hexagonal BaMgSn [P6$_{3}$/mmc] was studied in r2SCAN shifted to the HSE06 gap, where its index of refraction at 589 nm for light polarized perpendicular to the c-axis equals 3.40 and its refractive index n$_{c}$ at 589 nm equals 2.86.
Within r2SCAN+rVV10 shifted to the HSE06 gap, monoclinic Li$_{3}$(SO$_{3}$)(OH) [P2$_{1}$/m] is found to have a RI (λ = 589 nm, ⊥ ab plane) of 1.57, a refractive index at 589 nm for light polarized along b of 1.64 and a refractive index for 589 nm light polarised parallel to the a-axis of 1.65.
Within r2SCAN shifted to the HSE06 gap, GaGeF5 [Immm] is found to have a refractive index for 589 nm light polarised parallel to the a-axis of 1.64, a refractive index at 589 nm for light polarized along b of 1.61 and a refractive index n$_{c}$ at 589 nm of 1.64.
Within r2SCAN shifted to the HSE06 gap, Sn3B4O9 [P21/c] is found to have a refractive index at 589 nm for light polarized along b of 1.96, a refractive index n for 589 nm light polarised at 10° to the c axis of 1.96 and a 589 nm refractive index along an indicatrix axis inclined at 23° to a of 1.99.